Sn11AsS24 in R-3 / r2SCAN+rVV10 / bulk modulus 36 GPa
monoclinic La2Zr4Al3C3 in C2/m / DFT (r2SCAN) / bulk modulus 104 GPa
trigonal ZrNbGaC in P3m1, 33% unlike-species pairs, P3m1 ordering / PET-OMat-S (machine-learned potential) / bulk modulus 145 GPa
monoclinic Co3Ir2 in C2/m / DFT (r2SCAN) / bulk modulus 214 GPa